compound & space group & functional & result \\
\hline
FrPH & P1 & r2SCAN+rVV10 & mh* (11° from b) 1.8 mₑ; hole effective mass along a direction 21° from [1−11] 7.6 mₑ; hole effective mass mh* at 20° from the (001) normal 18 mₑ \\
FeLaTeO6 & P-31c & r2SCAN+U & effective mass of holes in the a–b plane 6.6 mₑ; hole eff. mass (c direction) 7.6 mₑ \\
ZnLiNaF4 & Cmcm & DFT (r2SCAN) & hole effective mass along [100] 4.9 mₑ; effective mass of holes in the b direction 26 mₑ; hole eff. mass (c direction) 31 mₑ \\
AgSr3SbO6 & R-3c & DFT (r2SCAN) & effective mass of holes in the a–b plane 7.9 mₑ; hole eff. mass (c direction) 2.5 mₑ \\